| Crystal | Symmetry | Case | Functional | Result |
|---|---|---|---|---|
| monoclinic CdS$_4$Sb$_2$ | C2/m, monoclinic | antimony-121 Mössbauer spectra | r2SCAN+rVV10 | antimony isomer shift referenced to InSb -6.09 mm/s; Sb Mössbauer quadrupole coupling constant e²qQ 9.43 mm/s; principal EFG component V$_{zz}$ at the Sb site -21.5 ×10²¹ V/m²; Sb quadrupolar asymmetry parameter η$_Q$ 0.16 |
| Ca4Rh7Sb6 | Im-3m | 121Sb Mössbauer spectrum | r²SCAN | antimony isomer shift referenced to InSb 1.42 mm/s; Sb Mössbauer quadrupole coupling constant e²qQ -2.99 mm/s; principal EFG component V$_{zz}$ at the Sb site 6.82 ×10²¹ V/m²; Sb quadrupolar asymmetry parameter η$_Q$ 0.00 |
| Cu3Sb | P63/mmc | 121Sb Mössbauer spectrum | r²SCAN | antimony isomer shift referenced to InSb 0.16 mm/s; Sb Mössbauer quadrupole coupling constant e²qQ 2.45 mm/s; principal EFG component V$_{zz}$ at the Sb site -5.59 ×10²¹ V/m²; Sb quadrupolar asymmetry parameter η$_Q$ 0.00 |
| monoclinic SbSe$_2$Te$_3$Y$_6$ | C2/m, monoclinic | antimony-121 Mössbauer spectra | r2SCAN+rVV10 | antimony isomer shift referenced to InSb 1.76 mm/s; Sb Mössbauer quadrupole coupling constant e²qQ -0.12 mm/s |